Simulation summary

Q: What does r2SCAN with spin–orbit coupling give for SrIn [Fdd2, orthorhombic] (remark: The undoped crystal's own electrons and holes change the coefficient by 10 μV/K or more up to 10²⁰ per cm³ at 300 K, up to 10²¹ at 600 K and up to 10²¹ at 900 K, and the second set's often at heavier doping and lower temperature too. Those values, of which some even have their sign reversed, hang on the overlap, and on giving electrons and holes the same relaxation time. r2SCAN can close a real gap. HSE06 gives these bands no gap)?
A: The S_undoped(300 K) with DOS scattering is -30 μV K⁻¹, the S_undoped(600 K) with DOS scattering is -52 μV K⁻¹ and the S_undoped(900 K) with DOS scattering is -59 μV K⁻¹.